formula, symmetry, experiment, functional, result
Al2NiCo, I4/mmm, -, PBEsol+DMFT, Sommerfeld coefficient γ 7.916 mJ/(mol K²)
Mn2FeRh, I-4m2, -, r2SCAN, E_above_hull 98 meV atom⁻¹; cohesive energy (E_coh) 4.34 eV/atom; density of states at the Fermi level 0.46 per eV per atom; Sommerfeld parameter γ from the bare DOS at EF 4.36 mJ/(mol K²); density 8.24 g/cc
maucherite Ni11As8, -, "density 8.0343 g/cm³ (maucherite, X-ray density)", r2SCAN, E_above_hull 0.0 meV atom⁻¹; cohesive energy (E_coh) 4.21 eV/atom; density of states at the Fermi level 0.48 per eV per atom; Sommerfeld parameter γ from the bare DOS at EF 21.3 mJ/(mol K²); density 8.16 g/cc
CuAl with Ga on 2 of 10 Al sites, -, -, r2SCAN, volume change on formation from the elements -2.08 %; ΔHf -0.211 eV/atom; ΔE vs. competing phases 0.0013 eV/atom
CdRh2Gd2, Immm, -, r2SCAN, E_above_hull 1 meV atom⁻¹; cohesive energy (E_coh) 4.68 eV/atom; density of states at the Fermi level 0.55 per eV per atom; Sommerfeld parameter γ from the bare DOS at EF 6.50 mJ/(mol K²); density 9.82 g/cc
Ag2BaS2, P-3m1, -, PET-OMAD-S (machine-learned potential), lowest q = 0 optical phonon frequency ν_opt (minus sign if imaginary) 54.27 cm^-1; mean linear expansion coefficient α at 300 K 22.34 ppm/K; α⊥c(300 K) 22.29 ppm/K; c-axis coefficient of thermal expansion (CTE) at 300 K 22.43 ppm/K; Grüneisen parameter at 300 K 2.288; heat capacity Cp at 300 K 125.20 J/(mol K)
Fe4Ti5Sb4, R3m, -, r2SCAN, E_above_hull 102 meV atom⁻¹; cohesive energy (E_coh) 4.32 eV/atom; density of states at the Fermi level 0.39 per eV per atom; Sommerfeld parameter γ from the bare DOS at EF 12.1 mJ/(mol K²); density 7.18 g/cc; formation energy per atom including spin-orbit coupling -0.295 eV/atom
PdTaSi, Pnma, -, PET-OMAD-S (machine-learned potential), lowest q = 0 optical phonon frequency ν_opt (minus sign if imaginary) 85.90 cm^-1; mean linear expansion coefficient α at 300 K 10.26 ppm/K; Grüneisen parameter at 300 K 2.446; heat capacity Cp at 300 K 69.21 J/(mol K); absolute entropy at 298.15 K 91.02 J/(mol K)